DFT results

When AgTiWO6 (C2/c) is calculated with r2SCAN (remark: has imaginary modes), the largest imaginary phonon frequency is -80 cm^-1 and the highest phonon frequency ω_max is 801 cm^-1.

We ran r2SCAN+rVV10 on SrTeSe3 (Pnma) (remark: has imaginary modes) and found that its largest imaginary phonon frequency is -54 cm^-1, its highest phonon frequency ω_max is 215 cm^-1 and its maximum ωLO(Γ) is 215 cm^-1.

When CaY2IrO6 (P2_1/c) is calculated with r2SCAN (remark: has imaginary modes), the largest imaginary phonon frequency is -97 cm^-1, the highest phonon frequency ω_max is 676 cm^-1 and the maximum ωLO(Γ) is 675 cm^-1.

When RbInW2O8 (P-3m1) is calculated with r2SCAN (remark: has imaginary modes), the largest imaginary phonon frequency is -22 cm^-1 and the highest phonon frequency ω_max is 1018 cm^-1.

We ran r2SCAN on SnV2O6 (C2/m) (remark: has imaginary modes) and found that its largest imaginary phonon frequency is -298 cm^-1.

We ran r2SCAN on Ca2ZnWO6 (C2/m) (remark: has imaginary modes) and found that its largest imaginary phonon frequency is -125 cm^-1 and its highest phonon frequency ω_max is 841 cm^-1.

When K6Si2OS6 (P2_1/c) is calculated with r2SCAN+rVV10 (remark: has imaginary modes), the largest imaginary phonon frequency is -36 cm^-1, the highest phonon frequency ω_max is 1094 cm^-1 and the maximum ωLO(Γ) is 1094 cm^-1.

We ran r2SCAN on RbAlO2 (Fd-3m) (remark: has imaginary modes) and found that its largest imaginary phonon frequency is -132 cm^-1, its highest phonon frequency ω_max is 995 cm^-1 and its maximum ωLO(Γ) is 995 cm^-1.

We ran r2SCAN on SiO2 (P6_222) (remark: has imaginary modes) and found that its largest imaginary phonon frequency is -73 cm^-1, its highest phonon frequency ω_max is 1269 cm^-1 and its maximum ωLO(Γ) is 1269 cm^-1.

We ran r2SCAN+rVV10 on PtS2 (R-3m) (remark: has imaginary modes) and found that its largest imaginary phonon frequency is -16 cm^-1 and its highest phonon frequency ω_max is 364 cm^-1.

We ran r2SCAN on LuYO3 (P6_3/mmc) (remark: has imaginary modes) and found that its largest imaginary phonon frequency is -84 cm^-1, its highest phonon frequency ω_max is 654 cm^-1 and its maximum ωLO(Γ) is 653 cm^-1.

We ran r2SCAN+U on Tl2VF4 (I4/mmm) (remark: has imaginary modes) and found that its largest imaginary phonon frequency is -23 cm^-1, its highest phonon frequency ω_max is 509 cm^-1 and its maximum ωLO(Γ) is 504 cm^-1.

When CaAg2ZrF8 (I-4) is calculated with r2SCAN (remark: has imaginary modes), the largest imaginary phonon frequency is -34 cm^-1 and the highest phonon frequency ω_max is 534 cm^-1.

When cubic CsSrCl3 (Pm-3m) is calculated with r2SCAN+rVV10 (remark: has imaginary modes), the largest imaginary phonon frequency is -50 cm^-1, the highest phonon frequency ω_max is 290 cm^-1 and the maximum ωLO(Γ) is 290 cm^-1.

When K2OsO2(OH)4 (I4/mmm) is calculated with r2SCAN (remark: has imaginary modes), the largest imaginary phonon frequency is -960 cm^-1, the highest phonon frequency ω_max is 3872 cm^-1 and the maximum ωLO(Γ) is 3849 cm^-1.

When Zr5Ga4 (P63/mcm) is calculated with r2SCAN (remark: has imaginary modes), the largest imaginary phonon frequency is -23 cm^-1 and the highest phonon frequency ω_max is 253 cm^-1.

We ran r2SCAN on Ba3CuSb2O9 (C2/m) (remark: has imaginary modes) and found that its largest imaginary phonon frequency is -49 cm^-1 and its highest phonon frequency ω_max is 706 cm^-1.

We ran r2SCAN on ZnGaF5 (Immm) (remark: has imaginary modes) and found that its largest imaginary phonon frequency is -105 cm^-1, its highest phonon frequency ω_max is 731 cm^-1 and its maximum ωLO(Γ) is 731 cm^-1.

We ran r2SCAN on NaH3Se2O6 (P21/c) (remark: has imaginary modes) and found that its largest imaginary phonon frequency is -759 cm^-1, its highest phonon frequency ω_max is 2893 cm^-1 and its maximum ωLO(Γ) is 2893 cm^-1.

When Ca3Ag8 (Im-3m) is calculated with r2SCAN (remark: has imaginary modes), the largest imaginary phonon frequency is -10 cm^-1 and the highest phonon frequency ω_max is 185 cm^-1.